Simulation summary

PbBe2GeAs4 in I-4
functional: r2SCAN
unit cell volume (16 atoms): 344.6 Å³

Ni2PtPdSi4 in Pm
functional: OFR2
volume of the conventional unit cell (Z = 1): 107.1 Å³

GaPO4 in I-4
functional: MACE-MPA-0+D3(BJ) (machine-learned potential)
cell volume V: 180.9 Å³
number of atoms in the cell: 12
volume per atom: 15.07 Å³

HgSn4PbSe6 in P2/m
functional: r2SCAN
unit-cell volume (Z = 1): 324.6 Å³

BaSeO3 in P2_1/m
functional: PBEsol
cell volume (Z = 2): 170.3 Å³

Mg2GaSbO6 in R3
functional: r2SCAN
volume of the unit cell (hexagonal axes): 311.1 Å³
number of atoms in the cell: 30

Ba2ZrTiO6 in Fm-3m
functional: PBEsol
unit cell volume: 542.1 Å³
number of atoms in the cell: 40
volume per atom: 13.55 Å³

Ag3Tm3Sb4 in I-43d
functional: r²SCAN+rVV10
unit cell volume (40 atoms): 936.0 Å³